At the DFT (r2SCAN) level, orthorhombic Tl<sub>2</sub>Ge<sub>2</sub>O<sub>7</sub> (space group Imma) shows a net magnetic moment of 0.00 μB/formula unit.

According to r2SCAN+rVV10, cubic Al<sub>5</sub>S<sub>8</sub> (space group F-43m) has a net magnetic moment of 0.97 μB/formula unit.

According to HSEsol, chalcopyrite CdSiAs<sub>2</sub> has a net magnetic moment of 0.00 μB/formula unit.

According to r2SCAN+U, Mn1 O6 Sr2 W1 (space group I4/m, No. 87) has a net magnetic moment of 0.00 μB/formula unit.

At the WC level, orthorhombic FeGaAl (space group Pmmm) shows a net magnetic moment of 0.00 μB/formula unit.

According to DFT (r2SCAN), orthorhombic Li<sub>2</sub>S<sub>2</sub> (space group Pnnm) has a net magnetic moment of 0.00 μB/formula unit.

At the DFT (r2SCAN) level, BaAg2GeS4 (space group I-42m) shows a net magnetic moment of 0.00 μB/formula unit.

At the r2SCAN+rVV10 level, cubic KNaH<sub>2</sub> (space group Fd-3m) shows a net magnetic moment of 0.00 μB/formula unit.